DFT results

In2Sb2B3N3Te6 (P3); rev-vdW-DF2; magnetic moment per formula unit: 0.00 μB
CoAl3O6 (P2, monoclinic); r²SCAN; magnetic moment per formula unit: 0.00 μB
LiFeSn2O6 (R3, rhombohedral); HSE (remark: not the ground state); magnetic moment per formula unit: 5.0 μB
Al3Ti5N9H2 (R3m, rhombohedral); r²SCAN; magnetic moment per formula unit: 0.00 μB